We ran r²SCAN on Ta₄Mn₃Fe (space group Pmmm) and found that its formation energy is -0.09 eV/atom.

When CrPSe₄ (space group C2/m) is calculated with r2SCAN+rVV10, the formation energy is -0.42 eV/atom.

When V6MoSe14 (space group Cm) is calculated with r2SCAN+D4, the formation energy is -0.83 eV/atom.

We ran PBEsol on Al₂Cu (space group I4₁/amd) and found that its formation energy is -0.10 eV/atom. When Al2Cu (I4/mcm) is measured, the formation enthalpy is -0.141 eV/atom (298 K).